[MACE-MPA-0 (machine-learned potential)] LuNiZn4 (space group P-6m2, No. 187): unit cell volume (6 atoms) = 93.28 Å³